HSE06+D3 predicts that hexagonal Mo5Ge3 (space group P63/mcm) (remark: in its own antiferromagnetic order) has a net magnetic moment of 0.00 μB per formula unit.
r²SCAN gives Ba2Cu3TaO6 (space group P63/mcm) a net magnetic moment of 0.00 μB per formula unit.
r²SCAN predicts that monoclinic Ti2SeS2 (space group C2/m) (remark: the magnetic order is undecided) has a net magnetic moment of 0.00 μB per formula unit.
r²SCAN gives rhombohedral perovskite KNbO3 a net magnetic moment of 0.00 μB per formula unit.
r2SCAN+U gives cubic BiCu3Ni4O12 (space group Im-3) a net magnetic moment of 4.0 μB per formula unit.
MS-B86bl gives trigonal Co2BiCu2In (space group P3m1) (remark: another spin order may be lower) a net magnetic moment of 2.30 μB per formula unit.
PBE gives monoclinic Ta4RhB4 (space group C2/m) a net magnetic moment of 0.00 μB per formula unit.
r²SCAN predicts that orthorhombic La2Rh5B4 (space group Fmmm) has a net magnetic moment of 0.00 μB per formula unit.
r2SCAN+D4 predicts that orthorhombic W2MoTe2Se4 (space group Amm2) has a net magnetic moment of 0.00 μB per formula unit.
PBEsol gives Heusler Co2MnGa (space group Fm-3m) a net magnetic moment of 4.07 μB per formula unit.
r²SCAN gives NiPt (space group P-6m2) a net magnetic moment of 1.19 μB per formula unit.
r2SCAN+rVV10 gives monoclinic CsK3Si2As4 (space group C2/m) a net magnetic moment of 0.00 μB per formula unit.
r²SCAN predicts that tetragonal Sc4Zn (space group I4/mmm) (remark: the magnetic order is undecided) has a net magnetic moment of 2.74 μB per formula unit.
r²SCAN predicts that rhombohedral Sc2TlC (space group R-3m) has a net magnetic moment of 0.00 μB per formula unit.
r²SCAN gives orthorhombic K2MgO2 (space group Ibam) a net magnetic moment of 0.00 μB per formula unit.
PBEsol gives cubic Co3Fe (space group Pm-3m) a net magnetic moment of 7.55 μB per formula unit.
r2SCAN+rVV10 gives orthorhombic Rh3Zn5 (space group Cmmm) a net magnetic moment of 0.00 μB per formula unit.
r²SCAN predicts that orthorhombic NiMnTi2N4 (space group Cmmm) has a net magnetic moment of 0.00 μB per formula unit.
optB88-vdW predicts that Mn4Fe3Ni (space group P-4m2) (remark: another spin order may be lower) has a net magnetic moment of 1.94 μB per formula unit.
revTPSS predicts that hexagonal HfWC2 (space group P63/mmc) has a net magnetic moment of 0.00 μB per formula unit.
r2SCANh predicts that triclinic TiB4O2N4 (space group P-1) has a net magnetic moment of 0.00 μB per formula unit.
r²SCAN gives monoclinic La2IrGe2 (space group C2/m) a net magnetic moment of 0.00 μB per formula unit.
r²SCAN predicts that cubic IrCuGa2 (space group Fm-3m) has a net magnetic moment of 0.00 μB per formula unit.
r2SCAN+rVV10 predicts that trigonal ScMnInBi3 (space group P-3m1) has a net magnetic moment of 0.00 μB per formula unit.
r²SCAN gives tetragonal MoMn2SnN (space group P4/mmm) a net magnetic moment of 0.00 μB per formula unit.
HSE06 predicts that trigonal Ta2W3Co4 (space group P-3m1) (remark: another spin order may be lower) has a net magnetic moment of 8.33 μB per formula unit.
r²SCAN gives trigonal ZrVO3(PO4) (space group P-3) a net magnetic moment of 0.00 μB per formula unit.
r²SCAN gives orthorhombic VCrBC (space group Cmcm) a net magnetic moment of 0.00 μB per formula unit.
r2SCAN+rVV10 predicts that CuGaI4 (space group P-42c) has a net magnetic moment of 0.00 μB per formula unit.
r2SCAN+rVV10 predicts that Zr4CoAg (space group P4/mmm) (remark: other calculations of this phase find no net moment) has a net magnetic moment of 1.11 μB per formula unit.
r2SCAN+U predicts that NiIr2O5 (space group Cmc21) has a net magnetic moment of 0.00 μB per formula unit.
r2SCAN+rVV10 gives orthorhombic Cu2CdSnTe2S2 (space group Fmm2) a net magnetic moment of 0.00 μB per formula unit.